First-principles data

r2SCAN+rVV10 predicts that KIr2O2Cl6 (Immm) has a unit cell volume of 462.7 Å³, a number of atoms in the cell of 22 and a volume per atom of 21.03 Å³.
r²SCAN gives Ca₃RuInP₄ (Cmc2₁) a unit cell volume of 2422 Å³, a number of atoms in the cell of 108 and a volume per atom of 22.43 Å³.
r2SCAN+U predicts that MgV2O5 (Cmcm) has a volume of the conventional unit cell (32 atoms) of 404.5 Å³ and a volume per atom of 12.64 Å³.
r²SCAN gives LiSrSF (P4/nmm) a unit cell volume (8 atoms) of 140.0 Å³.
PET-MAD-S 1.6 (machine-learned potential) gives ZnCd2Hg4STe6 (Cm) a unit-cell volume of 919.4 Å³ and a number of formula units Z of 2.
r²SCAN gives CaLaGaGeTe₂ (R3̄m) a cell volume V (hexagonal axes, 36 atoms) of 1130 Å³.
PBE gives Ta₃NbO₁₀ (Pmm2) a unit cell volume of 178.5 Å³, a number of formula units Z of 1 and a volume per atom of 12.75 Å³.
r2SCAN+rVV10 predicts that Sc₂InN (P6₃/mmc) has a unit-cell volume of 135.9 Å³, a number of formula units Z of 2 and a volume per atom of 16.99 Å³.
PET-OMat-S (machine-learned potential) predicts that MoRuRhPt (Pmmm) has a volume of the unit cell (Z = 1) of 58.41 Å³ and a volume per atom of 14.60 Å³.
PBEsol gives UTcC₂ (Pnma) a cell volume (Z = 4) of 189.1 Å³.
r²SCAN predicts that MoPt₅Cu₄ (P4/mmm) has a cell volume of 138.4 Å³ and a number of formula units Z of 1.
r²SCAN predicts that La2AcNi6B6C3 (Fmmm) has a unit cell volume of 853.9 Å³, a number of formula units Z of 4 and a volume per atom of 11.86 Å³.